Calculated properties

Cu1 Pd1 Ta1 Ti1 (space group #99) by r2SCAN -> unscreened Drude ħω_p 4.24 eV, smallest eigenvalue of the unscreened plasma frequency tensor 3.29 eV, first (lowest) plasmon energy 15.11 eV, αs (opaque sample) 43 %, visible light transmission (VLT) through a 10 nm film 17 %, bandwidth of hyperbolic dispersion 0.00 eV
Ag1 Ca2 Ir1 N1 (space group #123) by r2SCAN -> unscreened Drude ħω_p 4.78 eV, smallest eigenvalue of the unscreened plasma frequency tensor 2.98 eV, first (lowest) plasmon energy 13.54 eV, Q_LSP (−ε′/ε″) at 633 nm 0.38, αs (opaque sample) 44 %
Ag1 Ba1 Cu1 Ge2 (space group #119) by r2SCAN -> unscreened Drude ħω_p 5.30 eV, smallest eigenvalue of the unscreened plasma frequency tensor 4.77 eV, first (lowest) plasmon energy 12.39 eV, αs (opaque sample) 48 %, visible light transmission (VLT) through a 10 nm film 37 %, bandwidth of hyperbolic dispersion 0.00 eV
Ca1 Pd6 Y5 (space group #71) by r2SCAN -> unscreened Drude ħω_p 5.28 eV, smallest eigenvalue of the unscreened plasma frequency tensor 4.93 eV, first (lowest) plasmon energy 10.20 eV, Q_LSP (−ε′/ε″) at 633 nm 0.88, αs (opaque sample) 38 %, visible light transmission (VLT) through a 10 nm film 50 %
Ir3CuGa4 (space group I4/mmm) by r2SCAN -> unscreened Drude ħω_p 4.09 eV, smallest eigenvalue of the unscreened plasma frequency tensor 3.18 eV, first (lowest) plasmon energy 19.55 eV, Q_LSP (−ε′/ε″) at 633 nm 0.25, αs (opaque sample) 43 %, visible light transmission (VLT) through a 10 nm film 25 %
Ag1 Fe4 Ta1 (space group #216) by r2SCAN -> unscreened Drude ħω_p 3.63 eV, first (lowest) plasmon energy 8.66 eV, Q_LSP (−ε′/ε″) at 633 nm 0.01, αs (opaque sample) 38 %, visible light transmission (VLT) through a 10 nm film 20 %, average interband ε₂ between 800 and 2500 nm 54
Ba2 Bi3 Pt1 (space group #69) by r2SCAN+rVV10 -> unscreened Drude ħω_p 2.99 eV, smallest eigenvalue of the unscreened plasma frequency tensor 1.47 eV, first (lowest) plasmon energy 10.09 eV, αs (opaque sample) 55 %, visible light transmission (VLT) through a 10 nm film 33 %, bandwidth of hyperbolic dispersion 0.00 eV
H5 La2 Rh2 (space group #74) by r2SCAN -> unscreened Drude ħω_p 4.93 eV, smallest eigenvalue of the unscreened plasma frequency tensor 4.84 eV, first (lowest) plasmon energy 12.30 eV, Q_LSP (−ε′/ε″) at 633 nm 0.05, αs (opaque sample) 47 %, visible light transmission (VLT) through a 10 nm film 54 %
As1 Ni1 Ti2 (space group #11) by r2SCAN -> unscreened Drude ħω_p 2.79 eV, smallest eigenvalue of the unscreened plasma frequency tensor 2.06 eV, first (lowest) plasmon energy 18.19 eV, αs (opaque sample) 46 %, visible light transmission (VLT) through a 10 nm film 22 %, bandwidth of hyperbolic dispersion 0.00 eV
Ti6CON (space group P42nm) by r2SCAN -> unscreened Drude ħω_p 3.17 eV, smallest eigenvalue of the unscreened plasma frequency tensor 2.49 eV, first (lowest) plasmon energy 14.95 eV, αs (opaque sample) 47 %, visible light transmission (VLT) through a 10 nm film 24 %, bandwidth of hyperbolic dispersion 0.00 eV
Cu4 Zn5 Zr1 (space group #123) by r2SCAN -> unscreened Drude ħω_p 6.88 eV, smallest eigenvalue of the unscreened plasma frequency tensor 5.98 eV, first (lowest) plasmon energy 14.02 eV, Q_LSP (−ε′/ε″) at 633 nm 1.7, αs (opaque sample) 26 %, visible light transmission (VLT) through a 10 nm film 46 %
Ho1 Rh1 Sn1 (space group #189) by r2SCAN -> unscreened Drude ħω_p 3.38 eV, smallest eigenvalue of the unscreened plasma frequency tensor 2.82 eV, first (lowest) plasmon energy 14.87 eV, αs (opaque sample) 50 %, visible light transmission (VLT) through a 10 nm film 25 %, bandwidth of hyperbolic dispersion 0.00 eV